Calculations on Pt₂Pd₆Mn (space group C2/m, monoclinic) with r2SCAN meta-GGA yield an electrons per atom (filled shells, Mn 3d) of 5.4, a band centre from the Fermi level (filled shells, Mn 3d) of -2.89 eV, an electrons per atom (filled shells, Pd 4d) of 9.3, a band centre from the Fermi level (filled shells, Pd 4d) of -2.67 eV, an electrons per atom (filled shells, Pt 5d) of 9.0 and a band centre from the Fermi level (filled shells, Pt 5d) of -2.94 eV.

Calculations on La2PdZn3 (space group Pmm2) with r2SCAN meta-GGA yield an electrons per atom (filled shells, Zn 3d) of 9.9 and a band centre from the Fermi level (filled shells, Zn 3d) of -7.36 eV.

With r2SCAN meta-GGA, we obtain for SnZr₃ (space group Cmcm, orthorhombic) an electrons per atom (filled shells, Zr 4d) of 3.1, a band centre from the Fermi level (filled shells, Zr 4d) of -1.32 eV, an electrons per atom (filled shells, Sn 5s) of 1.3, a band centre from the Fermi level (filled shells, Sn 5s) of -7.95 eV, an electrons per atom (filled shells, Sn 5p) of 3.0 and a band centre from the Fermi level (filled shells, Sn 5p) of -2.80 eV.

With r2SCAN meta-GGA, we obtain for Ac2MgGa7 (space group P-4m2) an electrons per atom (filled shells, Ac 6d) of 2.2, a band centre from the Fermi level (filled shells, Ac 6d) of -3.14 eV, an electrons per atom (filled shells, Ac 5f) of 0.4, a band centre from the Fermi level (filled shells, Ac 5f) of -3.21 eV, an electrons per atom (filled shells, Ga 4s) of 1.0 and a band centre from the Fermi level (filled shells, Ga 4s) of -6.88 eV.

With r2SCAN meta-GGA, we obtain for Al₅V₄ (space group C2/m, monoclinic) an electrons per atom (filled shells, V 3d) of 4.0, a band centre from the Fermi level (filled shells, V 3d) of -1.57 eV, an electrons per atom (filled shells, Al 3p) of 2.3 and a band centre from the Fermi level (filled shells, Al 3p) of -3.54 eV.

With r²SCAN+rVV10, we obtain for hexagonal GST (space group P-3m1, trigonal) an electrons per atom (filled shells, Ge 4s) of 1.8, a band centre from the Fermi level (filled shells, Ge 4s) of -7.90 eV, an electrons per atom (filled shells, Ge 4p) of 2.3, an electrons per atom (filled shells, Sb 5s) of 1.9, a band centre from the Fermi level (filled shells, Sb 5s) of -9.60 eV and an electrons per atom (filled shells, Sb 5p) of 2.8.

With r2SCAN meta-GGA, we obtain for FeNbB (space group P-62m, hexagonal) an electrons per atom (filled shells, Nb 4d) of 4.2, a band centre from the Fermi level (filled shells, Nb 4d) of -3.06 eV, an electrons per atom (filled shells, Fe 3d) of 6.7, a band centre from the Fermi level (filled shells, Fe 3d) of -2.43 eV, an electrons per atom (filled shells, B 2p) of 2.7 and a band centre from the Fermi level (filled shells, B 2p) of -3.52 eV.

With r²SCAN+rVV10, we obtain for C3H5N9O4 (space group P21/m) an electrons per atom (filled shells, C 2p) of 1.8, a band centre from the valence band top (filled shells, C 2p) of -6.68 eV, an electrons per atom (filled shells, H 1s) of 0.4, a band centre from the valence band top (filled shells, H 1s) of -7.89 eV, an electrons per atom (filled shells, O 2p) of 4.6 and a band centre from the valence band top (filled shells, O 2p) of -3.61 eV.

Calculations on InIrLa₄ (space group C2/c, monoclinic) with r2SCAN meta-GGA yield an electrons per atom (filled shells, In 5s) of 1.2, a band centre from the Fermi level (filled shells, In 5s) of -5.35 eV, an electrons per atom (filled shells, In 5p) of 2.2 and a band centre from the Fermi level (filled shells, In 5p) of -1.22 eV.

With r²SCAN+rVV10, we obtain for C₁₁H₁₅Cl₂NO₂ (space group P2₁, monoclinic) an electrons per atom (filled shells, N 2p) of 3.9, a band centre from the valence band top (filled shells, N 2p) of -7.10 eV, an electrons per atom (filled shells, Cl 3p) of 5.4 and a band centre from the valence band top (filled shells, Cl 3p) of -1.49 eV.

Calculations on TiMnSm₂O₆ (space group P2₁/c, monoclinic) with r²SCAN+U yield an electrons per atom (filled shells, O 2p) of 5.0 and a band centre from the valence band top (filled shells, O 2p) of -3.65 eV.

With r²SCAN+rVV10, we obtain for C₁₈H₁₆N₂O₂ (space group P-1, triclinic) an electrons per atom (filled shells, N 2p) of 3.6 and a band centre from the valence band top (filled shells, N 2p) of -4.48 eV.

Calculations on InPt₂Ca₅ (space group I4/mcm, tetragonal) with r2SCAN meta-GGA yield an electrons per atom (filled shells, Pt 5d) of 9.5, a band centre from the Fermi level (filled shells, Pt 5d) of -3.03 eV, an electrons per atom (filled shells, In 5s) of 1.7, a band centre from the Fermi level (filled shells, In 5s) of -5.22 eV, an electrons per atom (filled shells, In 5p) of 3.6 and a band centre from the Fermi level (filled shells, In 5p) of -1.00 eV.

Calculations on Ga₃CoLa₆ (space group P2₁/c, monoclinic) with r2SCAN meta-GGA yield an electrons per atom (filled shells, La 5d) of 2.2, a band centre from the Fermi level (filled shells, La 5d) of -1.47 eV, an electrons per atom (filled shells, La 4f) of 0.2, a band centre from the Fermi level (filled shells, La 4f) of -0.92 eV, an electrons per atom (filled shells, Co 3d) of 7.9 and a band centre from the Fermi level (filled shells, Co 3d) of -1.44 eV.

Calculations on Sn₄InAu₃Ba₂ (space group P-4m2, tetragonal) with r2SCAN meta-GGA yield an electrons per atom (filled shells, Ba 5p) of 6.0, a band centre from the Fermi level (filled shells, Ba 5p) of -13.87 eV, an electrons per atom (filled shells, Au 5d) of 9.7, a band centre from the Fermi level (filled shells, Au 5d) of -4.81 eV, an electrons per atom (filled shells, In 5s) of 1.2 and a band centre from the Fermi level (filled shells, In 5s) of -5.93 eV.

Calculations on GaCu₆Si (space group P-6m2, hexagonal) with r2SCAN meta-GGA yield an electrons per atom (filled shells, Cu 3d) of 9.7, a band centre from the Fermi level (filled shells, Cu 3d) of -3.53 eV, an electrons per atom (filled shells, Ga 4s) of 1.4, a band centre from the Fermi level (filled shells, Ga 4s) of -7.34 eV, an electrons per atom (filled shells, Ga 4p) of 2.9 and a band centre from the Fermi level (filled shells, Ga 4p) of -4.10 eV.

Calculations on KAg3Cd(CN)6 (space group P312) with r2SCAN meta-GGA yield an electrons per atom (filled shells, K 3p) of 6.0, a band centre from the valence band top (filled shells, K 3p) of -12.19 eV, an electrons per atom (filled shells, Ag 4d) of 9.7, a band centre from the valence band top (filled shells, Ag 4d) of -2.87 eV, an electrons per atom (filled shells, Cd 4d) of 9.9 and a band centre from the valence band top (filled shells, Cd 4d) of -6.87 eV.

With r2SCAN meta-GGA, we obtain for Ba2Pd7ZnP3 (space group I-4m2) an electrons per atom (filled shells, Ba 5p) of 6.0, a band centre from the Fermi level (filled shells, Ba 5p) of -12.78 eV, an electrons per atom (filled shells, Pd 4d) of 9.4, a band centre from the Fermi level (filled shells, Pd 4d) of -2.89 eV, an electrons per atom (filled shells, Zn 3d) of 10 and a band centre from the Fermi level (filled shells, Zn 3d) of -6.98 eV.

Calculations on Rb3Ce2AcTe6 (space group C2/m) with r²SCAN+rVV10 yield an electrons per atom (filled shells, Ac 5f) of 0.4, a band centre from the valence band top (filled shells, Ac 5f) of -2.74 eV, an electrons per atom (filled shells, Te 5s) of 1.7, a band centre from the valence band top (filled shells, Te 5s) of -10.28 eV, an electrons per atom (filled shells, Te 5p) of 4.8 and a band centre from the valence band top (filled shells, Te 5p) of -1.92 eV.

Calculations on PdLiKF₅ (space group C2/c, monoclinic) with r2SCAN meta-GGA yield an electrons per atom (filled shells, K 3p) of 6.0, a band centre from the valence band top (filled shells, K 3p) of -11.90 eV, an electrons per atom (filled shells, Pd 4d) of 7.9, a band centre from the valence band top (filled shells, Pd 4d) of -3.36 eV, an electrons per atom (filled shells, F 2p) of 5.7 and a band centre from the valence band top (filled shells, F 2p) of -4.29 eV.

With r²SCAN+rVV10, we obtain for CoLaSi (space group P4/nmm, tetragonal) an electrons per atom (filled shells, Si 3p) of 2.9 and a band centre from the Fermi level (filled shells, Si 3p) of -3.02 eV.

Calculations on BiThSb (space group P4/nmm, tetragonal) with r²SCAN+rVV10 yield an electrons per atom (filled shells, Th 6d) of 2.7, an electrons per atom (filled shells, Th 5f) of 0.5, a band centre from the Fermi level (filled shells, Th 5f) of -1.22 eV, an electrons per atom (filled shells, Bi 6s) of 1.7, a band centre from the Fermi level (filled shells, Bi 6s) of -10.94 eV and an electrons per atom (filled shells, Bi 6p) of 3.2.

With r²SCAN+rVV10, we obtain for Sr5P2 (space group C2/c) an electrons per atom (filled shells, P 3p) of 4.9 and a band centre from the Fermi level (filled shells, P 3p) of -2.62 eV.

With r²SCAN+rVV10, we obtain for C7H5NO4 (space group P-1) an electrons per atom (filled shells, C 2p) of 2.7, a band centre from the valence band top (filled shells, C 2p) of -4.38 eV, an electrons per atom (filled shells, H 1s) of 0.6, a band centre from the valence band top (filled shells, H 1s) of -5.49 eV, an electrons per atom (filled shells, O 2p) of 4.5 and a band centre from the valence band top (filled shells, O 2p) of -3.48 eV.